{"compound": "cubic CuAl", "space_group": "Pm-3m", "method": "MS2", "conventional cell volume [Å³]": 25.82, "number of formula units Z": 1, "volume per atom [Å³]": 12.91}
{"compound": "CuHg3S4", "space_group": "Pmn21", "method": "r²SCAN", "cell volume V (16 atoms) [Å³]": 374.9}